Computed values

Fr2TlLaCl6 (Fm-3m) | r2SCAN+rVV10 | unit cell volume: 1538 Å³ | number of atoms in the cell: 40 | volume per atom: 38.46 Å³